r2SCAN+U gives Na4Ni(PO4)2 in P21/c (remark: the magnetic order is undecided) a maximum atomic magnetic moment μ$_{max}$ of 1.69 Bohr magnetons, a magnetic polarization J of 0.00 T and an energy gain of the FM state over the most stable alternative spin configuration of 0.0 meV per magnetic atom.
DFT-r2SCAN gives CuCo$_3$S$_8$ in R$\bar{3}$ a shortest S–S distance of 2.08 Å, a shortest Co–S bond length of 2.30 Å and a shortest Cu–S bond length of 2.43 Å.
DFT-r2SCAN predicts that Ca$_2$AgF$_6$ in P$\bar{1}$ has a hole effective density of states (Nv) at 300 K of 1.4e+20 cm^-3, an energy offset ΔE to the next same-spin valence band of 0.35 eV and an E$_{VBM}$ − E$_{VBM}$(opposite spin) of 0.06 eV.
DFT-r2SCAN gives the Sr$_3$CrSe$_5$(21$\bar{3}$0) surface in P6$_3$/mcm a specific surface energy of 0.55 J m⁻².
r2SCAN shifted to the HSE06 gap + SOC predicts that CsTlSe4 in Cm has a calculated absorption edge offset above E$_g$ of 0.03 eV, a direct-transition absorption onset at α = 10 × 10⁴ cm⁻¹ of 0.43 eV and an ideal solar conversion efficiency of a 0.5 micron thick PV cell without phonon-assisted absorption of 4.6 %.
DFT-r2SCAN predicts that SrAu$_2$Al in Pnma has an imaginary part of the dielectric constant due to interband transitions at 0.5 eV of 50, an imaginary part of the dielectric constant due to interband transitions at 0.75 eV of 50, an imaginary part of the dielectric constant due to interband transitions at 1 eV of 47, an imaginary part of the dielectric constant due to interband transitions at 1.25 eV of 32, an imaginary part of the dielectric constant due to interband transitions at 1.5 eV of 23 and an imaginary part of the dielectric constant due to interband transitions at 2 eV of 15.
DFT-HSE06 predicts that CaGaTeO$_5$ in C2/c has a calculated band-gap energy of 0.00 eV.
DFT-r2SCAN predicts that the Ni$_3$Sn$_4$/β-Ga$_2$O$_3$(100) metal-semiconductor junction has an interface energy of 1.28 J m⁻².